Computed values

| formula | symmetry | functional | result |
|---|---|---|---|
| CdZn3Se2Te2 | R3m | HSE06 hybrid DFT | cell volume (hexagonal axes) 659.8 Å³; number of atoms in the cell 24 |
| GaOPS₃ | P1, #1 | r2SCAN meta-GGA | unit cell volume 126.5 Å³; number of formula units Z 1 |